Simulation summary

formula; symmetry; method; wavenumber ν̃ of the most intense IR line [1/cm]; intensity of the strongest IR band [km/mol]; summed IR intensity ΣI_IR [km/mol]; highest polar LO phonon frequency [1/cm]
CaCu2GeS4; I-42m; r²SCAN; 244; 700; 2043; 411
Ag3ZrF7; Cm; r²SCAN; 437; 549; 2892; 554
Ba2PCl; R-3m; r2SCAN+rVV10 and r2SCAN; 181; 892; 1515; 263
CuZn2AlSe4; I-42m; r²SCAN; 350; 628; 1650; 370
YAgP2S6; P-31c; r2SCAN+rVV10 and r2SCAN; 565; 1790; 3397; 601
Ba2CaWO6; I4/m; r²SCAN; 578; 2794; 10433; 719
HgSO4; Pmn21; r²SCAN; 997; 1511; 4296; 1188
Tl5Se2I; I4/mcm; r2SCAN+rVV10 and r2SCAN; 65; 587; 1656; 131
MgCd3O4; Cmmm; r²SCAN; 245; 1219; 5088; 533
MgHgS2; P-4m2; r²SCAN; 223; 494; 1477; 382
Rb3P6N11; P4132; r²SCAN; 1113; 7182; 22992; 1257
SmCrS3; Pnma; r2SCAN and PBEsol+U; 247; 427; 2192; 385
CaFe2Ti2(PO4)6; R3; r2SCAN+U and HSE06; 951; 5980; 57876; 1205
SrCaCr(PO4)2; P-1; r2SCAN+U and HSE06; 1010; 1169; 8490; 1181
RhTe6I3; R-3c; r2SCAN+rVV10 and r2SCAN; 69; 610; 2011; 202
HgZnTe2; Pmc21; r2SCAN+rVV10 and r2SCAN; 180; 89.6; 539; 192
α-MnMoO4; -; r2SCAN+U and HSE06; 707; 896; 4167; 992
ScRhF6; R-3; r²SCAN; 507; 1594; 3608; 669
NiRhF4; P-1; r2SCAN+U and HSE06; 399; 408; 1605; 657
NiCr2S4; C2/m; r2SCAN and PBEsol+U; 229; 792; 2205; 386
Ag3AsS3; R3c; r²SCAN; 322; 444; 1081; 361
AgCrHfS4; Cm; r2SCAN and PBEsol+U; 207; 609; 2868; 360
PtAuF6; P-1; r2SCAN and HSE06; 542; 543; 1714; 643
Cs2U3O8(TeO3)2; P-1; r²SCAN; 843; 2387; 15775; 909